DFT results

compound & space group & method & hull distance [meV/atom] & ρ [g/cm^3] & formation enthalpy with spin-orbit coupling [eV/atom] \\
\hline
Mn13Al4Sb2Si2O28 & C2/m & r2SCAN+U & 0.0 & 4.56 & -2.432 \\